Computed values

Li3B2 (space group P6_3/mmc) was studied in r2SCAN+rVV10, where its unit-cell volume equals 132.9 Å³ and its number of atoms in the cell equals 10.

Within PET-OMAD-S (machine-learned potential), SnSi3CGe3 (space group Pmm2) is found to have a conventional cell volume (Z = 1) of 152.8 Å³.

YCoSn (space group Pnma) was studied in r2SCAN, where its cell volume V (Z = 4) equals 253.4 Å³.

Within PET-OMAD-S (machine-learned potential), NaLi2LaP2 (space group P-3m1) is found to have a unit-cell volume of 112.4 Å³, a number of formula units Z of 1 and a volume per atom of 18.74 Å³.

Within r2SCAN, YIn2N3 (space group P6_3/mcm) is found to have a unit-cell volume (12 atoms) of 201.1 Å³ and a volume per atom of 16.76 Å³.

Within PBEsol, Y2CdAg (space group Fm-3m) is found to have a unit-cell volume of 385.2 Å³ and a number of formula units Z of 4.

LiCdGaO3 (space group R-3m) was studied in r2SCAN+rVV10, where its unit cell volume (hexagonal axes) equals 379.4 Å³ and its number of formula units Z equals 6.

BeCu2SiS4 (space group I-4) was studied in PBEsol, where its cell volume equals 260.0 Å³ and its number of formula units Z equals 2.

Within PET-OMat-S (machine-learned potential), Ruddlesden-Popper Sr2TiO4 (space group I4/mmm) is found to have a cell volume V (14 atoms) of 195.3 Å³ and a volume per atom of 13.95 Å³.

Sc2FeAl3 (space group R-3m) was studied in PET-OMat-S (machine-learned potential), where its unit cell volume (hexagonal axes) equals 304.3 Å³, its number of formula units Z equals 3 and its volume per atom equals 16.91 Å³.

CaNi5 (space group P6/mmm) was studied in SevenNet-0 (machine-learned potential), where its unit-cell volume equals 81.89 Å³ and its number of atoms in the cell equals 6.

Within PBEsol, hexagonal CrSi2 is found to have a unit cell volume (9 atoms) of 104.3 Å³.

Within PBEsol, Zn2SnSe4 (space group I-42m) is found to have a volume of the conventional unit cell (Z = 2) of 348.6 Å³.

Within PBE, GeHf3O8 (space group C2) is found to have a volume of the unit cell (24 atoms) of 669.6 Å³.

TlPb (space group R-3m) was studied in r2SCAN, where its cell volume V (hexagonal axes, 6 atoms) equals 183.4 Å³ and its volume per atom equals 30.56 Å³.

Y2SiSe (space group R-3m) was studied in PBEsol, where its volume of the unit cell (hexagonal axes, 12 atoms) equals 284.9 Å³ and its volume per atom equals 23.75 Å³.

Mn4Si7 (space group P-4c2) was studied in r2SCAN+rVV10, where its unit cell volume (Z = 4) equals 510.0 Å³ and its volume per atom equals 11.59 Å³.

AuCuGa2Te3Se (space group Cm) was studied in HISS, where its unit cell volume equals 430.3 Å³ and its number of formula units Z equals 2.

YbGeBiCl (space group R3m) was studied in rev-vdW-DF2, where its unit-cell volume (hexagonal axes, 12 atoms) equals 344.7 Å³ and its volume per atom equals 28.73 Å³.

Within r2SCAN+rVV10, Na3NpI7 (space group Cm) is found to have a unit cell volume (Z = 2) of 960.5 Å³.

pyrite-type SiO2 was studied in PET-OMAD-S (machine-learned potential), where its conventional cell volume equals 88.41 Å³ and its number of atoms in the cell equals 12.

Within HSE06, Na2LaYS4 (space group I-4m2) is found to have a unit cell volume (Z = 2) of 382.4 Å³.

Within PBEsol, Li5H4F (space group R-3m) is found to have a conventional cell volume (hexagonal axes) of 238.7 Å³ and a number of atoms in the cell of 30.

La2Ag3InGa4 (space group P-4m2) was studied in r2SCAN, where its unit cell volume (10 atoms) equals 216.2 Å³.